Computed values

Q: What does r²SCAN give for Zr6MnSn2 (P-62m)?
A: The cell volume is 198.5 Å³ and the number of formula units Z is 1.

Q: What does PBE give for Mg4GeHfO8 (P3m1)?
A: The cell volume is 167.2 Å³, the number of atoms in the cell is 14 and the volume per atom is 11.95 Å³.